Q: What does PBE+U give for Co3Sn2S2 [R-3m, rhombohedral]?
A: The unit cell volume (hexagonal axes) is 354.9 Å³ and the number of formula units Z is 3.

Q: What does r2SCAN+U+rVV10 give for Cs2KCrF5 [I4/mmm, tetragonal]?
A: The unit cell volume (Z = 4) is 710.3 Å³ and the volume per atom is 19.73 Å³.

Q: What does PBEsol give for K4AgAuBiSb [Cm, monoclinic]?
A: The unit cell volume is 537.7 Å³ and the number of formula units Z is 2.

Task: estimate the MACE-MPA-0 (machine-learned potential) result for SrCaHf2O6 [P4/mmm, tetragonal].
Answer: unit cell volume 140.0 Å³ and number of formula units Z 1

Task: estimate the PBEsol result for VMo4Ir5 [P4/mmm, tetragonal].
Answer: unit cell volume (10 atoms) 143.3 Å³ and volume per atom 14.33 Å³

Q: What does r2SCAN give for LaMg14Al [Amm2, orthorhombic]?
A: The unit cell volume (32 atoms) is 753.9 Å³.

Task: estimate the vdW-DF2 result for CdZnSe2 [P3m1, trigonal].
Answer: unit cell volume 118.1 Å³ and number of atoms in the cell 4

Task: estimate the PBE result for NbIr [Pmma, orthorhombic].
Answer: unit cell volume 64.74 Å³ and number of formula units Z 2

Task: estimate the r2SCAN+rVV10 result for Cr2AlGaS6 [Cm, monoclinic].
Answer: unit cell volume 386.0 Å³ and number of formula units Z 2

Q: What does r2SCAN+U give for Sr2La2CoFeO8 [Pm, monoclinic]?
A: The unit cell volume (Z = 1) is 187.0 Å³.

Q: What does PBEsol give for Ba2GdInTe5 [Cmc21]?
A: The unit cell volume (36 atoms) is 1263 Å³.

Q: What does MACE-MPA-0 (machine-learned potential) give for Ag2TaNbO6 [R3, rhombohedral]?
A: The unit cell volume (hexagonal axes, 30 atoms) is 380.4 Å³.

Task: estimate the rVV10 result for WNb3Se4Te4 [P3m1].
Answer: unit cell volume (Z = 1) 301.5 Å³

Q: What does r2SCAN give for V4SiSb2 [I4/mcm, tetragonal]?
A: The unit cell volume is 474.0 Å³ and the number of atoms in the cell is 28.

Q: What does r2SCAN give for Ag2GeO3 [Pmmn, orthorhombic]?
A: The unit cell volume is 164.7 Å³, the number of formula units Z is 2 and the volume per atom is 13.72 Å³.

Q: What does vdW-DF-cx give for InN [F-43m, cubic]?
A: The unit cell volume (8 atoms) is 128.2 Å³ and the volume per atom is 16.02 Å³.

Task: estimate the r2SCAN+rVV10 result for Ca5Tl2Bi6 [Pbam, orthorhombic].
Answer: unit cell volume 823.2 Å³ and number of formula units Z 2

Q: What does r2SCAN give for Ti4Co3 [R-3, rhombohedral]?
A: The unit cell volume (hexagonal axes) is 579.6 Å³, the number of atoms in the cell is 42 and the volume per atom is 13.80 Å³.

Task: estimate the r2SCAN result for FePtP [P4/nmm, tetragonal].
Answer: unit cell volume (Z = 2) 76.39 Å³

Q: What does PET-OMat-S+D3(BJ) (machine-learned potential) give for Al2Ga4Te3S3 [Cm, monoclinic]?
A: The unit cell volume is 601.9 Å³ and the number of formula units Z is 2.

Task: estimate the LDA result for MnVS4 [Cmmm, orthorhombic].
Answer: unit cell volume (Z = 2) 186.9 Å³ and volume per atom 15.58 Å³

Task: estimate the r2SCAN+rVV10 result for TlAl2AsSe6 [P1].
Answer: unit cell volume 267.3 Å³ and number of atoms in the cell 10

Q: What does GAM give for AlB2-type BaGa2?
A: The unit cell volume (3 atoms) is 95.76 Å³ and the volume per atom is 31.92 Å³.

Q: What does r2SCAN+rVV10 give for NbCoAs2 [Pnma, orthorhombic]?
A: The unit cell volume is 256.5 Å³, the number of formula units Z is 4 and the volume per atom is 16.03 Å³.

Q: What does r2SCAN+rVV10 give for K2ScTe2F [P6_3/mmc, hexagonal]?
A: The unit cell volume (12 atoms) is 336.7 Å³ and the volume per atom is 28.06 Å³.

Q: What does r2SCAN+rVV10 give for Bi7PtSb24S48 [P1, triclinic]?
A: The unit cell volume (80 atoms) is 1994 Å³.

Q: What does r2SCAN give for La4Y5Sc2 [C2/m, monoclinic]?
A: The unit cell volume (22 atoms) is 738.1 Å³.

Q: What does PBE give for MgZnO2 [P-1, triclinic]?
A: The unit cell volume (16 atoms) is 158.3 Å³.

Q: What does PBEsol give for KGaGeO4 [C2, monoclinic]?
A: The unit cell volume is 679.4 Å³ and the number of atoms in the cell is 42.

Q: What does BEEF-vdW give for Tl2LiAgBr2Cl2 [Pmm2, orthorhombic]?
A: The unit cell volume is 248.1 Å³ and the number of atoms in the cell is 8.

Task: estimate the PBEsol result for Cs4KH5 [R-3m, rhombohedral].
Answer: unit cell volume (hexagonal axes, 30 atoms) 864.0 Å³ and volume per atom 28.80 Å³

Task: estimate the r2SCAN result for EuZnSn [Pnma].
Answer: unit cell volume (Z = 4) 297.8 Å³